DFT results

Ta2RhSi2 in C2/m; r²SCAN; interband ε2 (0.5 eV) 55; interband ε2 (0.75 eV) 41; interband ε2 (1 eV) 36; interband ε2 (1.25 eV) 34; interband ε2 (1.5 eV) 26; interband ε2 (2 eV) 22
Ca2AlTaO6 in Fm-3m, keeping the Sr2AlTaO6 lattice; AM05; calculated smallest direct gap 3.510 eV
HfMoRu in Pmma; r²SCAN; calculated band gap 0.00 eV
RbAg3Cu4Al8Te16 in I-4; HSEsol; calculated band gap with spin-orbit coupling 1.76 eV; density 5.17 g/cm³; energy above competing phases 75 meV/atom
ScAsO4 in Cmcm; r²SCAN; highest phonon frequency 977 cm-1; highest longitudinal phonon frequency at gamma 977 cm-1; mean phonon frequency 411 cm-1; Debye temperature of the mean phonon frequency 789 K; widest phonon gap 157 cm-1; zero point energy 76.5 meV/atom
SnAs (tin arsenide) in P63/mmc, (10-10) face, 3.4 Å thin film; r2SCAN+D3(BJ) (remark: doubtful); work function 4.64 eV
Ni29Ir2O32 in R-3m; r2SCAN+U; shear modulus 97 GPa; Young's modulus 250 GPa
CaMgGe(100) slab in Pnma, terminated by Ca over Mg, from the bulk band edges; r²SCAN; surface ionization energy 2.04 eV
PbZrO3/PbSnO3 on PbSnO3(001); a dielectric-dependent hybrid with spin–orbit coupling (remark: this method failed a lab check: barrier for electrons); electron barrier from the first layer into the second -0.764 eV
Ti4CoCu8Al3 in P4/mmm, at 4 GPa; SevenNet-l3i5 (machine-learned potential); volume 13.3 Å³ per atom
KIn4 in I4/mmm; r2SCAN+rVV10; elongation of the equilibrium shape 1.2; flatness of the equilibrium shape 1; mean surface energy of the equilibrium shape 0.62 J/m²; formation energy of a 5 nm particle -0.097 eV per atom; sphericity of the equilibrium shape 0.95; share of the equilibrium shape on {001} 1.2 %
Y4Hf2AsP5 in C2/m; GGA-PBEsol; density of states within about 0.4 eV of the Fermi level 0.264 states/eV per atom; energy of mixing from Y2HfP3 and Y2HfAs3 in the P-3m1 structure -1.995 meV/atom
Ge2Sb2Te5 (GST) in Cm; HSE06 with spin–orbit coupling; undoped conductivity over relaxation time (best conducting, 300 K) 25 ×10¹⁸ per Ω m s; undoped conductivity over relaxation time (best conducting, 600 K) 40 ×10¹⁸ per Ω m s; undoped conductivity over relaxation time (best conducting, 900 K) 61 ×10¹⁸ per Ω m s; undoped conductivity over relaxation time (second, 300 K) 6.0 ×10¹⁸ per Ω m s; undoped conductivity over relaxation time (second, 600 K) 9.0 ×10¹⁸ per Ω m s; undoped conductivity over relaxation time (second, 900 K) 13 ×10¹⁸ per Ω m s
V2TiWS8 in Pmm2; r2SCAN+D3(BJ); density 4.560 g/cm³; mean distance to the nearest neighbour 2.369 Å; lattice constant a 3.199 Å; lattice constant b 12.05 Å; lattice constant c 5.574 Å; mean distance from the W site to its 6 nearest neighbours 2.399 Å
BiAs2PS6 in Pm; r2SCAN+D3(BJ); density 4.298 g/cm³; mean distance to the nearest neighbour 2.347 Å; lattice constant a 11.26 Å; lattice constant b 3.632 Å; lattice constant c 11.43 Å; β of the conventional cell 105.8 °
YPdAs in Pnma, hole-type charge carriers; HSE06 with spin–orbit coupling; highest power factor over relaxation time (300 K) 6.3 ×10¹⁰ W/(m K² s); highest power factor over relaxation time (600 K) 6.2 ×10¹⁰ W/(m K² s); highest power factor over relaxation time (900 K) 7.3 ×10¹⁰ W/(m K² s)